Q: What does DFT-r2SCAN give for orthorhombic LiSiON (space group #31)?
A: The net moment per formula unit is 0.00 μB.

Q: What does vdW-DF-cx give for Ce3Al (space group P63/mmc)?
A: The total spin moment is 1.13 μB per formula unit.

Task: estimate the DFT-r2SCAN result for orthorhombic Ti₂MoN₄ (space group #62).
Answer: total spin moment 0.00 μB/formula unit

Task: estimate the r²SCAN+D4 result for monoclinic H₃P₂O₂Cl₃ (space group #8).
Answer: net magnetic moment 0.00 μB per formula unit

Q: What does DFT (LDA) give for tetragonal BaAg₂SnGe (space group #107)?
A: The magnetic moment per formula unit is 0.00 μB.

Task: estimate the DFT-r2SCAN result for HfWIr2Si2 (space group P21/m).
Answer: magnetic moment 0.32 μB per formula unit

Task: estimate the DFT-r2SCAN result for cubic Co₂NiAl (space group #225) (remark: another spin order may be lower).
Answer: total spin moment 3.01 μB/formula unit

Task: estimate the HSEsol result for double perovskite Sr2AlTaO6 (space group Fm-3m).
Answer: magnetic moment 0.00 μB per formula unit

Q: What does r²SCAN+rVV10 give for hexagonal NaHfSe₂ (space group #194) (remark: the magnetic order is undecided)?
A: The total magnetic moment per formula unit is 0.9 μB.

Q: What does DFT-HSE06 give for cubic ScNiCoIn (space group #216) (remark: other calculations of this phase find no net moment)?
A: The magnetic moment is 1.32 μB/formula unit.

Task: estimate the DFT-r2SCAN result for rock salt lanthanum mononitride (space group #225).
Answer: net magnetic moment 0.00 μB per formula unit

Task: estimate the DFT-r2SCAN result for trigonal NbMn₈Co₃ (space group #156) (remark: doubtful; another spin order may be lower).
Answer: total magnetic moment 20.25 μB per formula unit